Computed values

| Compound | Symmetry | System | Functional | Mean surface energy [J/m²] | Mean tensile surface stress averaged over directions [N/m] |
|---|---|---|---|---|---|
| lanthanum palladium silicide (La<sub>4</sub>Pd<sub>3</sub>Si) | Pmm2, #25 | (010) slab, top layer La<sub>2</sub>Pd<sub>2</sub>, then La<sub>2</sub>PdSi and, on the other side, top layer La<sub>2</sub>PdSi, then La<sub>2</sub>Pd<sub>2</sub> | r2SCAN | 1.00 | 1.1 |